Calculated properties

InGa6P4Sb3 [Cm] (+1% uniaxial strain along [010]) was studied in r2SCAN meta-GGA, where its median energy of the optical transitions equals 3.805 eV, its energy relative to the unstrained cell equals 0.733 meV/atom and its uniaxial stress, positive in tension equals 1.039 GPa.

Within r2SCAN meta-GGA, AlAgS₂O₈ [C2/m] is found to have a median energy of the optical transitions of 12.87 eV.

MgC₂ [P4₂/mnm] (+0.8% isotropic strain within the (001) plane) was studied in GGA-PBEsol, where its median energy of the optical transitions equals 6.386 eV, its energy relative to the unstrained cell equals 0.993 meV/atom and its mean in-plane stress, positive in tension equals 1.773 GPa.

Within r2SCAN meta-GGA, Ta₂O₅ [C2/m] (remark: doubtful: it relaxed to a cell whose proportions differ from the given one's by over 8%) is found to have a median energy of the optical transitions of 7.913 eV.

Within HSE06+BSE, TlYbF3 [Pm-3m] is found to have a median energy of the optical transitions of 7.104 eV.

MgAsP [C222] (sheared by +2.25% between the [001] and [010] axes) was studied in r2SCAN meta-GGA, where its median energy of the optical transitions equals 4.379 eV, its energy relative to the unstrained cell equals 1.091 meV/atom and its shear stress equals 0.680 GPa.

K2MgCl2I2 [I4/mmm] was studied in G0W0+BSE, where its median energy of the optical transitions equals 8.459 eV.

Zr₂TiS₅Se [Cm] (-2.25% isotropic strain within the (001) plane) was studied in r2SCAN+D3(BJ), where its median energy of the optical transitions equals 3.113 eV, its energy relative to the unstrained cell equals 6.848 meV/atom and its mean in-plane stress, positive in tension equals -2.211 GPa.

Within HSE06+BSE, Na₂K₂SSe [P4mm] is found to have a median energy of the optical transitions of 4.811 eV.

Within GGA-PBEsol, ordered Cd₀.₆₂₅Hg₀.₃₇₅S [P3m1] (P3m1 site ordering, fraction of unlike pairs = 38%) is found to have a median energy of the optical transitions of 4.240 eV and an energy relative to the P3m1 order with 25% unlike pairs of 0.322 meV/atom.

Within HSE06+BSE, stillwellite-type PbBPO₅ is found to have a median energy of the optical transitions of 8.617 eV.